First-principles data

Ga2SSeTe (space group Cc) / r2SCAN+rVV10 (remark: without LO-TO splitting) / highest zone-center phonon 328 cm-1
GaGe3Si4 (space group Pmm2) / r2SCAN meta-GGA / shear modulus 44 GPa / Young's modulus 112 GPa
Ag-Zn-Bi compound Ag8Zn4Bi (space group I4/mmm) / r2SCAN meta-GGA / electrons per atom (filled shells, Bi 6p) 3.8 / band centre from the Fermi level (filled shells, Bi 6p) -2.83 eV
Ir5Cd (space group P4/mmm) / r2SCAN meta-GGA (remark: without LO-TO splitting) / highest zone-center phonon 198 cm-1
Zr2Nb2WC5 (space group Cm), Lu substituting for Zr (site 2 of 2), 1 in 6 / r2SCAN meta-GGA / density of states within about 0.4 eV of the Fermi level 0.291 states/eV per atom
F-43m SiC(110) on F-43m TiNiSn(110), fit 2 / r2SCAN+rVV10 / work of separation 3.20 J/m² / shortest distance across 2.03 Å / interface dipole 0.837 eV
Mn2RhGe (manganese rhodium germanide) (space group F-43m) / r2SCAN meta-GGA / plasma frequency 4.37 eV / rms Fermi velocity 5.01 ×10⁵ m/s / resistivity times mean free path 13.1 ×10⁻¹⁶ Ω m² / spin polarisation of current -12 %
CFe2Mn3Si (space group Cmcm) / r2SCAN meta-GGA / mean Bader basin volume (Mn) 11.4 Å³ / mean Bader basin volume (Fe) 10.3 Å³ / mean Bader basin volume (Si) 13.8 Å³ / mean Bader basin volume (C) 9.4 Å³